Calculated properties

At the r2SCAN+rVV10 level, BaSiTe3 (P-1) shows a volume of the conventional unit cell of 356.5 Å³ and a number of atoms in the cell of 10.
At the DFT (r2SCAN) level, zirconium disilicide (Cmcm) shows a conventional cell volume (12 atoms) of 201.0 Å³ and a volume per atom of 16.75 Å³.
At the PET-OMat-S (machine-learned potential) level, Li6Ac2AsP3 (Cm) shows a unit cell volume of 465.8 Å³ and a number of atoms in the cell of 24.
According to r2SCAN+rVV10, Rb$_{2}$KNaBr$_{4}$ (P2/m) has a volume of the unit cell of 280.2 Å³ and a number of formula units Z of 1.
According to hybrid DFT (HSE06), Pd4Ir4Si3Ge (I4mm) has a cell volume V of 363.0 Å³ and a number of atoms in the cell of 24.
According to DFT (r2SCAN), Zr$_{2}$Ni$_{2}$Pb (Cmmm) has a unit cell volume (Z = 2) of 181.3 Å³.
According to vdW-DF3-opt2, Sb$_{2}$Te$_{2}$S (R-3m) has a unit cell volume (hexagonal axes) of 444.1 Å³ and a number of atoms in the cell of 15.
At the r2SCAN+U level, LiCoNbO$_{4}$ (Cmc2$_{1}$) shows a unit-cell volume (56 atoms) of 611.5 Å³.
At the r2SCAN+rVV10 level, RbOs$_{2}$O$_{6}$ beta-pyrochlore shows a unit-cell volume of 1025 Å³ and a number of atoms in the cell of 72.
According to DFT (PBE), Tl$_{2}$ThCl$_{6}$ (P-3m1) has a conventional cell volume of 327.9 Å³, a number of atoms in the cell of 9 and a volume per atom of 36.43 Å³.
At the DFT (r2SCAN) level, ZrNbN2 (P-6m2) shows a unit-cell volume of 45.18 Å³ and a number of atoms in the cell of 4.
At the DFT (r2SCAN) level, Si$_{3}$GeO$_{8}$ (P4/mmm) shows a unit-cell volume of 96.35 Å³, a number of formula units Z of 1 and a volume per atom of 8.029 Å³.
According to DFT (PBEsol), NaBSiS4 (I-4) has a cell volume V (Z = 2) of 278.5 Å³.
At the r2SCAN+U+rVV10 level, CsCd2MnI8 (P-1) shows a conventional cell volume of 489.1 Å³ and a number of atoms in the cell of 12.
According to DFT (PBEsol), RhRu$_{2}$Ag (P3m1) has a volume of the unit cell of 56.93 Å³, a number of atoms in the cell of 4 and a volume per atom of 14.23 Å³.
According to hybrid DFT (HSE06), Ni$_{3}$In (P6$_{3}$/mmc) (remark: doubtful) has a unit cell volume (8 atoms) of 105.1 Å³.